First-principles data

r2SCAN predicts that the (20-1) facet of La$_3$S$_8$Y$_4$ (#12) (terminated by La$_2$YS$_4$ over LaY$_3$S$_4$ and, on the other side, terminated by LaY$_3$S$_4$ over La$_2$YS$_4$) has an averaged surface energy E$_{surf}$ of 0.63 J/m2 and a mean surface stress (f$_{xx}$ + f$_{yy}$)/2 (tension positive) of 1.0 N/m.